Calculated properties

r²SCAN with spin–orbit coupling run on Ba2SrCaSb2O [Immm] (remark: The undoped crystal's own electrons and holes change the coefficient by 10 μV/K or more up to 10¹⁹ per cm³ at 900 K, and the second set's often at heavier doping and lower temperature too. Those values hang on the gap, and on giving electrons and holes the same relaxation time. r2SCAN usually makes a gap too narrow. HSE06 gives these bands a gap of 0.76 eV) finished: Seebeck tensor component Saa at room temperature without doping = 111 uV/K, Seebeck tensor component Saa at 600 K without doping = 77 uV/K, Seebeck tensor component Saa at 900 K without doping = 48 uV/K, Seebeck coefficient along b at zero doping and T = 300 K = -236 uV/K, Seebeck coefficient along b at zero doping and T = 600 K = -157 uV/K, Seebeck coefficient along b at zero doping and T = 900 K = -134 uV/K
r²SCAN+rVV10 run on BiSbTe3 [P2/m, monoclinic] finished: volume = 34.0 Å^3/atom
DFT-r2SCAN run on LaMgPd6 [P4/mmm, tetragonal] finished: λ at the reflectance dip = 570 nm, reflectance at the dip = 46 %
HSE06+BSE run on C2F6Hg2O6S2 [P-1, triclinic], at 1.5 GPa finished: exciton binding energy (lowest direct state) = 1.391 eV, lowest optically allowed excitonic transition energy = 3.516 eV, RI at 589 nm (incl. excitons) = 1.801
DFT-r2SCAN run on Ca6Pd2Au [Immm] finished: minimum Pd–Pd interatomic distance = 2.76 Å, Ca–Pd nearest-neighbor distance = 2.88 Å, Pd–Au nearest-neighbor distance = 3.08 Å, Ca–Au nearest-neighbor distance = 3.20 Å
r²SCAN+rVV10 run on cubic ScPtSb(100)/cubic Ge(100) junction finished: work of interfacial separation = 1.61 J/m^2, shortest nearest-neighbour distance across the interface = 2.42 Å, interfacial dipole energy = -0.356 eV
r²SCAN+U+rVV10 run on Zn2MnBr8 [C2/m] finished: energy above the ground-state hull = 112 meV atom⁻¹, calculated density = 4.37 g cm⁻³
DFT-r2SCAN run on Ni4AgZn5 [P4/mmm, tetragonal] finished: absorption cross section per unit volume of a small sphere in water from 400 to 700 nm = 25 μm²/μm³, absorption cross section per unit volume of a small sphere in water from 700 to 1350 nm = 4.8 μm²/μm³
r²SCAN+U run on BaVF4 [Cmcm, orthorhombic] finished: B/G ratio = 2.29, longitudinal acoustic velocity = 4.05 km/s, transverse sound velocity = 2.13 km/s, mean sound velocity vm = 2.38 km/s, ΘD = 286 K, minimal lattice thermal conductivity (k_min) = 0.75 W m-1 K-1
DFT-r2SCAN run on MgYAl4 [Immm, orthorhombic] finished: volume = 19.9 Å^3/atom
r²SCAN+rVV10 run on Cs2SbAs2 [Fmmm, orthorhombic], 121Sb Mössbauer effect finished: Sb Mössbauer isomer shift with respect to InSb = -0.74 mm/s, Sb quadrupole coupling constant = 13.81 mm/s, electric field gradient Vzz at Sb = -31.5 ×10²¹ V/m², Sb-site field-gradient asymmetry parameter = 0.51
DFT-HSE06 run on Na2AgCdCl5 [Cmc2_1, orthorhombic] finished: calculated direct band gap = 4.20 eV, calculated Eg (with SOC) = 3.97 eV